Computed values

Task: estimate the AM05 result for NbW$_6$ (space group Fmmm).
Answer: unit cell volume 440.2 Å³, number of atoms in the cell 28 and volume per atom 15.72 Å³

Task: estimate the r2SCAN result for Ga$_2$Al$_3$PBi$_4$ (space group R3m).
Answer: volume of the conventional unit cell (hexagonal axes, 30 atoms) 886.8 Å³

Task: estimate the r2SCAN result for Sc$_4$SbTe$_3$ (space group I4/mmm).
Answer: volume of the conventional unit cell 408.5 Å³ and number of atoms in the cell 16

Task: estimate the r2SCAN result for LaBiFe$_2$O$_6$ (space group Pmc2$_1$).
Answer: unit-cell volume 241.4 Å³, number of atoms in the cell 20 and volume per atom 12.07 Å³

Q: What does PBEsol give for dichromium boride (space group Fddd)?
A: The volume of the unit cell is 438.2 Å³ and the number of atoms in the cell is 48.

Task: estimate the r2SCAN result for YZr$_5$O$_9$Se$_2$F (space group Pmm2).
Answer: unit cell volume 244.8 Å³, number of atoms in the cell 18 and volume per atom 13.60 Å³

Task: estimate the PBE result for corundum-type titanium(III) oxide.
Answer: volume of the conventional unit cell (hexagonal axes, 30 atoms) 315.6 Å³

Q: What does vdW-DF-cx give for Ta$_2$Au (space group Fmmm)?
A: The unit cell volume is 208.1 Å³ and the number of atoms in the cell is 12.

Q: What does rev-vdW-DF2 give for GeBiSb$_3$Se$_7$ (space group P3m1)?
A: The cell volume is 319.8 Å³ and the number of formula units Z is 1.

Q: What does r2SCAN give for Ag$_3$CuF$_5$ (space group P4/mbm)?
A: The unit cell volume (18 atoms) is 244.4 Å³.

Task: estimate the r2SCAN result for Ta$_{12}$OsRu$_3$ (space group I4/mmm).
Answer: unit cell volume 540.3 Å³ and number of atoms in the cell 32

Task: estimate the PBEsol result for SrBiO3 (space group P21/c).
Answer: cell volume 308.0 Å³, number of formula units Z 4 and volume per atom 15.40 Å³

Q: What does r2SCAN give for Zr$_3$P (space group Cmcm)?
A: The volume of the conventional unit cell is 320.2 Å³ and the number of formula units Z is 4.

Task: estimate the r2SCAN result for CrNi$_2$Pd$_6$ (space group Fmmm).
Answer: volume of the conventional unit cell 501.1 Å³, number of formula units Z 4 and volume per atom 13.92 Å³

Q: What does r2SCAN give for PdRu (space group P4/mmm)?
A: The unit cell volume (2 atoms) is 28.41 Å³.

Q: What does HSE06 give for La$_2$Cu$_2$O$_5$ (space group P4$_2$/m)?
A: The cell volume (18 atoms) is 243.9 Å³.

Task: estimate the r2SCAN result for bismuth antimonate (space group Cmmm).
Answer: volume of the unit cell 171.2 Å³ and number of atoms in the cell 12

Task: estimate the r2SCAN result for Yb(SeO3)F (space group P21/c).
Answer: volume of the unit cell 314.4 Å³ and number of atoms in the cell 24

Q: What does r2SCAN give for WPtRh (space group P4/nmm)?
A: The unit cell volume is 89.86 Å³ and the number of formula units Z is 2.

Q: What does rev-vdW-DF2 give for Y2SeBr3 (space group Imm2)?
A: The unit cell volume is 716.9 Å³ and the number of atoms in the cell is 24.

Task: estimate the r2SCAN result for DyMg$_2$Ru (space group Pnma).
Answer: unit cell volume 335.7 Å³ and number of formula units Z 4

Q: What does HSE06 give for VFeSb (space group P6$_3$/mmc) (remark: doubtful)?
A: The volume of the unit cell is 95.43 Å³ and the number of atoms in the cell is 6.

Task: estimate the r2SCAN+rVV10 result for Zr$_3$Mo$_5$ (space group Im-3m).
Answer: unit cell volume 280.4 Å³ and number of formula units Z 2

Task: estimate the PBEsol result for Pt2AuPd5 (space group I4/mmm).
Answer: cell volume V 238.5 Å³, number of formula units Z 2 and volume per atom 14.91 Å³